AlN, Cr migration by the interstitial mechanism, wurtzite, charge 0 by RPA+ on HSE06's orbitals (remark: At the highest saddle the closed shell isn't the lowest electronic state; If the spin changes on the way, to 4 unpaired electrons, the barrier in r2SCAN could be as low as 1.31 eV; If the spin changes on the way, to 4 unpaired electrons, the barrier in HSE06 could be as low as 1.23 eV; If the spin changes on the way, to 2 unpaired electrons, the barrier in r2SCAN in the smaller cell could be as low as 1.58 eV; this method missed its lab check) → barrier height for (0 0 1) in-plane migration 2.83 eV
RhGeTe3 (space group R-3, #148), 600 K by r²SCAN+rVV10 → phonon thermal conductivity 5.5 W/m-K, κ_L (isotopically pure) 5.6 W/m-K, phonon thermal conductivity for a grain size of 100 nm 2.9 W/m-K, phonon thermal diffusivity 3.6 mm²/s, isochoric volumetric heat capacity 1.53 MJ/(m³ K), mode-heat-capacity-weighted average anharmonic linewidth as a percentage of frequency 2.2
Zn7Pt3Pd (space group Cmcm, #63) by r2SCAN → ΔH_f -0.48 eV atom⁻¹
amorphous In88Sn12 oxide by r²SCAN with HSE06's shift (remark: a learned potential made the glass) → n(633 nm) 2.153
Sc3CSeF (space group P2_1/m, #11) by r2SCAN → ratio of absorption cross-section to particle volume for a small sphere suspended in water at wavelengths of 400 to 700 nm 12 μm²/μm³, ratio of absorption cross-section to particle volume for a small sphere suspended in water at wavelengths of 700 to 1350 nm 10 μm²/μm³
Fe4MnMo (space group F-43m, #216) by r²SCAN + spin-orbit coupling → molybdenum orbital moment m_orb for S ∥ a -0.007 μB, iron orbital moment m_orb for S ∥ a 0.036 μB
SnTl4Se8 (space group R3m, #160) by r2SCAN → lattice constant a 8.156 Å, c-axis length 19.90 Å, volumetric mass density 6.814 g/cm3, average nearest-neighbour interatomic distance 2.707 Å, minimum first-shell distance around Se 2.667 Å, distance from selenium to the furthest atom in its first coordination sphere 2.953 Å
Au3Ba4Ge20 (space group Pm-3n, #223) by HSEsol (remark: perhaps far from converged in the k-mesh) → Debye temperature θ_D 247 K [measured: Debye temperature = 251 K (type-I clathrate, diffraction, powder XRD ADPs)]